DFT results

We ran HSE06 on A15 Nb3Ir and found that its unit cell volume (Z = 2) is 134.4 Å³.
We ran HSE06+D3 on HfTi2S6 (space group R-3) and found that its cell volume (hexagonal axes) is 551.8 Å³, its number of formula units Z is 3 and its volume per atom is 20.44 Å³.
We ran r²SCAN on Ba2LuCuO4 (space group P4/mmm) and found that its cell volume V is 148.6 Å³ and its number of formula units Z is 1.
When Mg2CdZn3S6 (space group P3m1) is calculated with PBEsol, the unit cell volume (12 atoms) is 254.2 Å³.
When Ba6Zn2HgIn3 (space group Immm) is calculated with r²SCAN, the cell volume (Z = 2) is 888.0 Å³.
When ZrCuGa (space group P63/mmc) is calculated with r2SCAN+SOC, the unit cell volume (6 atoms) is 98.78 Å³.
We ran r2SCAN+rVV10 on CoNi2Zn2P2S2 (space group P1) and found that its cell volume V is 1086 Å³, its number of formula units Z is 8 and its volume per atom is 15.08 Å³.
We ran MACE-MPA-0 (machine-learned potential) on MgSnO2 (space group I4mm) and found that its cell volume is 139.6 Å³ and its number of formula units Z is 2.